{"formula": "CsRbTeF6", "sg": "P3", "case": "neutral V_F (4-fold site), 27-atom supercell, referenced to the pure elements", "xc": "r2SCAN+D3(BJ)-ATM", "E_f [eV]": 4.27}
{"formula": "HfTiC2", "sg": "P4/nmm", "case": "neutral V_Hf, 32-atom supercell, referenced to the pure elements", "xc": "OFR2", "remark": "doubtful: it includes the strain energy of another functional's geometry", "E_f [eV]": 9.10}
{"formula": "Pd14CuBi", "sg": "Amm2", "case": "neutral V_Pd (site 5 of 7), 32-atom supercell, referenced to the pure elements", "xc": "BEEF-vdW", "remark": "doubtful: it includes the strain energy of another functional's geometry", "E_f [eV]": 0.99}
{"formula": "orthorhombic perovskite SrRhO3", "case": "neutral V_O, μ_O at the O-rich limit", "xc": "r2SCAN meta-GGA", "E_f [eV]": 2.63}
{"formula": "Nb2RuPd5", "sg": "Pbam", "case": "neutral Ru-on-Nb antisite, 32-atom cell, from the pure elements", "xc": "DFT (PBEsol)", "E_f [eV]": 2.80}
{"formula": "La2ZnCrO6", "sg": "R-3", "case": "neutral V_La, 40-atom supercell, referenced to the pure elements", "xc": "r2SCAN+rVV10", "E_f [eV]": 9.90}
{"formula": "La3AlO", "sg": "Pm-3m", "case": "neutral Al vacancy, 40-atom cell, from the pure elements", "xc": "r2SCAN+SOC", "E_f [eV]": 2.91}
{"formula": "Y2Sc3AlN6", "sg": "C2", "case": "neutral V_N (site 1 of 3), 48-atom supercell, referenced to the pure elements", "xc": "DFT (PBEsol)", "E_f [eV]": 2.97}
{"formula": "YRh2PdGa4", "sg": "R-3m", "case": "neutral Ga_Pd, 32-atom supercell, referenced to the pure elements", "xc": "rev-vdW-DF2", "remark": "doubtful: it includes the strain energy of another functional's geometry", "E_f [eV]": 2.07}
{"formula": "Mg3CdSe4", "sg": "P-43m", "case": "neutral Se vacancy, 32-atom cell, from the pure elements", "xc": "SevenNet-l3i5 (machine-learned potential)", "E_f [eV]": 3.65}
{"formula": "Ac3Al2RhO9", "sg": "P-3m1", "case": "neutral V_O, 6i site at (0.17, 0.83, 0.18), O-rich conditions", "xc": "r2SCAN meta-GGA", "E_f [eV]": 4.17}
{"formula": "ThOHCl", "sg": "R-3m", "case": "neutral V_Cl, 32-atom supercell, referenced to the pure elements", "xc": "optPBE-vdW", "E_f [eV]": 4.41}